First-principles data

Q: What does r²SCAN give for FeRu2Ir3 (P21/m)?
A: The mean Bader basin volume (Fe) is 9.5 Å³, the mean Bader basin volume (Ru) is 13.2 Å³ and the mean Bader basin volume (Ir) is 15.4 Å³.

Q: What does r²SCAN give for Sc6IrGa5 intermetallic (Cmmm)?
A: The mean Bader basin volume (Sc) is 11.6 Å³, the mean Bader basin volume (Ir) is 29.5 Å³ and the mean Bader basin volume (Ga) is 24.0 Å³.

Task: estimate the r²SCAN result for Y4CoPd3 intermetallic (Pmm2).
Answer: mean Bader basin volume (Y) 16.5 Å³, mean Bader basin volume (Pd) 28.0 Å³ and mean Bader basin volume (Co) 25.0 Å³

Task: estimate the r²SCAN result for barium tin germanide (Ba5SnGe2) (I4/mcm).
Answer: mean Bader basin volume (Ba) 34.2 Å³, mean Bader basin volume (Sn) 67.6 Å³ and mean Bader basin volume (Ge) 41.5 Å³

Task: estimate the r²SCAN result for SrCu2Zn intermetallic (R3m).
Answer: mean Bader basin volume (Sr) 21.7 Å³, mean Bader basin volume (Cu) 20.2 Å³ and mean Bader basin volume (Zn) 20.6 Å³

Q: What does r²SCAN give for TaVNiIr intermetallic (Pmmm)?
A: The mean Bader basin volume (Ta) is 13.3 Å³, the mean Bader basin volume (V) is 9.9 Å³, the mean Bader basin volume (Ni) is 12.6 Å³ and the mean Bader basin volume (Ir) is 19.7 Å³.

Q: What does r²SCAN give for LaNiZnSn2 (P4/nmm)?
A: The mean Bader basin volume (La) is 23.3 Å³, the mean Bader basin volume (Ni) is 16.7 Å³, the mean Bader basin volume (Zn) is 18.3 Å³ and the mean Bader basin volume (Sn) is 24.8 Å³.

Q: What does r²SCAN give for Ni5RuZn4 intermetallic (P4/mmm)?
A: The mean Bader basin volume (Ni) is 11.6 Å³, the mean Bader basin volume (Ru) is 13.9 Å³ and the mean Bader basin volume (Zn) is 11.1 Å³.